With DFT-PBEsol, we obtain for LaAgPdIn (R3m) a resistivity times mean free path, ρλ (mean over directions) of 12.10 10⁻¹⁶ Ω m², a resistivity times mean free path, ρλ (in the basal plane) of 10.29 10⁻¹⁶ Ω m², a resistivity times mean free path, ρλ (along c) of 18.67 10⁻¹⁶ Ω m², a Poisson's ratio (Hill average) of 0.335, a longitudinal speed of sound in a polycrystal of 3.460 km/s and a transverse speed of sound in a polycrystal of 1.724 km/s.